First-principles data

NaAlPH (P3m1, no. 156) was studied in HSE06 hybrid DFT, where its calculated Eg^dir equals 3.86 eV.

Within HSE06 hybrid DFT, heidornite (Na2Ca3B5O8(SO4)2(OH)2Cl) is found to have a calculated Eg^dir of 7.53 eV and a calculated SOC-corrected band gap of 7.51 eV.

Within HSE06 hybrid DFT, TlBe2F5 (C2/c, no. 15) is found to have a calculated Eg^dir of 6.81 eV, a calculated SOC-corrected band gap of 5.76 eV and a calculated lowest direct bandgap including spin-orbit interaction of 6.43 eV.

Cs2Li2SiO4 (P-1, no. 2) was studied in HSE06 hybrid DFT, where its calculated Eg^dir equals 5.68 eV and its calculated SOC-corrected band gap equals 5.54 eV.